First-principles data

RuOsTe4 (ruthenium osmium telluride) (space group P212121) by r2SCAN+rVV10 => unit cell volume 539.3 Å³, number of atoms in the cell 24, volume per atom 22.47 Å³
intermetallic Co2ZrIn (space group Fm-3m) by r2SCAN => unit cell volume 249.9 Å³, number of formula units Z 4
intermetallic AlNb2Mo (space group Fm-3m) by rMS-RPBEl => unit cell volume 268.2 Å³, number of formula units Z 4
La4SbSe2S (space group Imma) by PET-OMat-S (machine-learned potential) => unit cell volume (32 atoms) 941.0 Å³
kesterite-type CZTS by PBEsol => unit cell volume (Z = 2) 311.9 Å³
Mg2Ga2S5 (magnesium gallium sulfide) (space group C2/m) by rev-vdW-DF2 => unit cell volume (Z = 2) 362.4 Å³, volume per atom 20.13 Å³
intermetallic ScMo2 (space group Fd-3m) by r2SCAN => unit cell volume 434.6 Å³, number of formula units Z 8
potassium niobate (KNbO3) (space group P4mm) by r2SCAN+rVV10 => unit cell volume (Z = 1) 64.16 Å³, volume per atom 12.83 Å³
ordered Zr0.5Hf0.5N (space group R-3m) by r2SCAN+SOC => unit cell volume (hexagonal axes) 141.9 Å³, number of atoms in the cell 12, volume per atom 11.83 Å³
K2YRuO6 (potassium yttrium ruthenium oxide) (space group Fm-3m) by PET-OMAD-S (machine-learned potential) => unit cell volume (Z = 4) 547.4 Å³, volume per atom 13.68 Å³
Hf3Si (hafnium silicide) (space group I-4) by r2SCAN+D3(BJ)-ATM => unit cell volume 629.0 Å³, number of atoms in the cell 32, volume per atom 19.66 Å³
TiWCoNi (space group Pmmm) by PBEsol => unit cell volume 50.61 Å³, number of formula units Z 1
ordered HgSe0.5Te0.5 (space group P3m1) by MACE-MPA-0 (machine-learned potential) => unit cell volume (4 atoms) 136.2 Å³
AgAs3 (space group R-3m) by HSE06 => unit cell volume (hexagonal axes) 234.8 Å³, number of atoms in the cell 12
RbAgS (space group P-6m2) by r2SCAN+rVV10 => unit cell volume (3 atoms) 79.20 Å³
CaHfS3 (space group Pnma) by r2SCAN => unit cell volume 437.2 Å³, number of formula units Z 4